When ErBi (space group Fm-3m) is calculated with r2SCAN with spin–orbit coupling (remark: The undoped crystal's own electrons and holes change the coefficient by 10 μV/K or more up to 10²¹ per cm³ at 300 K, up to 10²¹ at 600 K and up to 10²¹ at 900 K, and the second set's often at heavier doping and lower temperature too. Those values, of which some even have their sign reversed, hang on the overlap, and on giving electrons and holes the same relaxation time. r2SCAN can close a real gap. In the DFT code and without spin-orbit coupling, HSE06 gives these bands no gap), the intrinsic S at T = 300 K (DOS scattering model) is 1 μV/K, the intrinsic S at T = 600 K (DOS scattering model) is 1 μV/K and the intrinsic S at T = 900 K (DOS scattering model) is 2 μV/K.

We ran r2SCAN with spin–orbit coupling on As1 B1 Si2 (space group I-42d, No. 122) (remark: The undoped crystal's own electrons and holes change the coefficient by 10 μV/K or more up to 10¹⁸ per cm³ at 300 K, up to 10¹⁹ at 600 K and up to 10²⁰ at 900 K, and the second set's often at heavier doping and lower temperature too. Those values hang on the gap, and on giving electrons and holes the same relaxation time. r2SCAN usually makes a gap too narrow. HSE06 gives these bands a gap of 0.58 eV) and found that its intrinsic S at T = 300 K (DOS scattering model) is 18 μV/K, its intrinsic S at T = 600 K (DOS scattering model) is -52 μV/K and its intrinsic S at T = 900 K (DOS scattering model) is -64 μV/K.

We ran r2SCAN with spin–orbit coupling on CaPb3 (space group Pm-3m) (remark: The undoped crystal's own electrons and holes change the coefficient by 10 μV/K or more up to 10²⁰ per cm³ at 300 K, up to 10²¹ at 600 K and up to 10²¹ at 900 K, and the second set's often at heavier doping and lower temperature too. Those values, of which some even have their sign reversed, hang on the overlap, and on giving electrons and holes the same relaxation time. r2SCAN can close a real gap. HSE06 gives these bands no gap) and found that its intrinsic S at T = 300 K (DOS scattering model) is 8 μV/K, its intrinsic S at T = 600 K (DOS scattering model) is 12 μV/K and its intrinsic S at T = 900 K (DOS scattering model) is 11 μV/K.

When Ba3CrO6 (barium chromium oxide) (space group Cmc2_1, No. 36) is calculated with r2SCAN with spin–orbit coupling (remark: The undoped crystal's own electrons and holes change the coefficient by 10 μV/K or more up to 10¹⁸ per cm³ at 600 K and up to 10¹⁹ at 900 K, and the second set's often at heavier doping and lower temperature too. Those values hang on the gap, and on giving electrons and holes the same relaxation time. r2SCAN usually makes a gap too narrow. HSE06 gives these bands a gap of 1.86 eV), the intrinsic S at T = 600 K (DOS scattering model) is 839 μV/K and the intrinsic S at T = 900 K (DOS scattering model) is 564 μV/K.

When rhombohedral antimony(III) telluride (space group R-3m, No. 166) is calculated with r2SCAN with spin–orbit coupling (remark: The undoped crystal's own electrons and holes change the coefficient by 10 μV/K or more up to 10¹⁸ per cm³ at 300 K, up to 10¹⁹ at 600 K and up to 10²⁰ at 900 K, and the second set's often at heavier doping and lower temperature too. Those values hang on the gap, and on giving electrons and holes the same relaxation time. r2SCAN usually makes a gap too narrow. HSE06 gives these bands a gap of 0.04 eV), the intrinsic S at T = 300 K (DOS scattering model) is -18 μV/K, the intrinsic S at T = 600 K (DOS scattering model) is -40 μV/K and the intrinsic S at T = 900 K (DOS scattering model) is -36 μV/K.

When AgScSe2 (silver scandium selenide) (space group P-3m1, No. 164) is calculated with HSE06 with spin–orbit coupling, the intrinsic S at T = 900 K (DOS scattering model) is 697 μV/K.

When LaRhC2 (lanthanum rhodium carbide) (space group P4_1, No. 76) is calculated with HSE06 with spin–orbit coupling, the intrinsic S at T = 300 K (DOS scattering model) is 2 μV/K, the intrinsic S at T = 600 K (DOS scattering model) is 39 μV/K and the intrinsic S at T = 900 K (DOS scattering model) is 58 μV/K.

We ran r2SCAN with spin–orbit coupling on YB4 (space group P4/mbm) (remark: The undoped crystal's own electrons and holes change the coefficient by 10 μV/K or more up to 10²¹ per cm³ at 300 K, up to 10²¹ at 600 K and up to 10²¹ at 900 K, and the second set's often at heavier doping and lower temperature too. Those values hang on the overlap, and on giving electrons and holes the same relaxation time. r2SCAN can close a real gap. HSE06 gives these bands no gap) and found that its intrinsic S at T = 300 K (DOS scattering model) is 2 μV/K, its intrinsic S at T = 600 K (DOS scattering model) is -2 μV/K and its intrinsic S at T = 900 K (DOS scattering model) is -5 μV/K.

When Ag3 O4 Sb1 (space group P4_122, No. 91) is calculated with HSE06 with spin–orbit coupling, the intrinsic S at T = 600 K (DOS scattering model) is -877 μV/K and the intrinsic S at T = 900 K (DOS scattering model) is -586 μV/K.

When Lu3TlC (lutetium thallium carbide) (space group Pm-3m, No. 221) is calculated with HSE06 with spin–orbit coupling, the intrinsic S at T = 300 K (DOS scattering model) is 30 μV/K, the intrinsic S at T = 600 K (DOS scattering model) is 7 μV/K and the intrinsic S at T = 900 K (DOS scattering model) is -7 μV/K.

When SrCaMg2Sn2 intermetallic (space group P3m1, No. 156) is calculated with r2SCAN with spin–orbit coupling (remark: The undoped crystal's own electrons and holes change the coefficient by 10 μV/K or more up to 10²⁰ per cm³ at 300 K, up to 10²⁰ at 600 K and up to 10²⁰ at 900 K, and the second set's often at heavier doping and lower temperature too. Those values, of which some even have their sign reversed, hang on the overlap, and on giving electrons and holes the same relaxation time. r2SCAN can close a real gap. HSE06 gives these bands no gap), the intrinsic S at T = 300 K (DOS scattering model) is -15 μV/K, the intrinsic S at T = 600 K (DOS scattering model) is -19 μV/K and the intrinsic S at T = 900 K (DOS scattering model) is -22 μV/K.

We ran r2SCAN with spin–orbit coupling on skutterudite ThOs4As12 (remark: The undoped crystal's own electrons and holes change the coefficient by 10 μV/K or more up to 10¹⁸ per cm³ at 600 K and up to 10¹⁹ at 900 K, and the second set's often at heavier doping and lower temperature too. Those values hang on the gap, and on giving electrons and holes the same relaxation time. r2SCAN usually makes a gap too narrow. HSE06 gives these bands a gap of 0.65 eV) and found that its intrinsic S at T = 300 K (DOS scattering model) is 862 μV/K, its intrinsic S at T = 600 K (DOS scattering model) is 424 μV/K and its intrinsic S at T = 900 K (DOS scattering model) is 282 μV/K.

When ZrTi2N4 (space group Cmcm) is calculated with r2SCAN with spin–orbit coupling (remark: The undoped crystal's own electrons and holes change the coefficient by 10 μV/K or more up to 10²¹ per cm³ at 300 K, up to 10²¹ at 600 K and up to 10²¹ at 900 K, and the second set's often at heavier doping and lower temperature too. Those values hang on the overlap, and on giving electrons and holes the same relaxation time. r2SCAN can close a real gap. HSE06 gives these bands no gap), the intrinsic S at T = 300 K (DOS scattering model) is -6 μV/K, the intrinsic S at T = 600 K (DOS scattering model) is -19 μV/K and the intrinsic S at T = 900 K (DOS scattering model) is -29 μV/K.

We ran HSE06 with spin–orbit coupling on Na2HgPb intermetallic (space group F-43m, No. 216) and found that its intrinsic S at T = 300 K (DOS scattering model) is 10 μV/K, its intrinsic S at T = 600 K (DOS scattering model) is 11 μV/K and its intrinsic S at T = 900 K (DOS scattering model) is 14 μV/K.

We ran r2SCAN with spin–orbit coupling on Ag2 In2 S6 Si1 (space group Cc, No. 9) and found that its intrinsic S at T = 900 K (DOS scattering model) is -802 μV/K.

When SrCaSi (strontium calcium silicide) (space group Pnma, No. 62) is calculated with r2SCAN with spin–orbit coupling (remark: The undoped crystal's own electrons and holes change the coefficient by 10 μV/K or more up to 10¹⁸ per cm³ at 600 K and up to 10¹⁹ at 900 K, and the second set's often at heavier doping and lower temperature too. Those values, of which some even have their sign reversed, hang on the gap, and on giving electrons and holes the same relaxation time. r2SCAN usually makes a gap too narrow), the intrinsic S at T = 600 K (DOS scattering model) is -582 μV/K and the intrinsic S at T = 900 K (DOS scattering model) is -388 μV/K.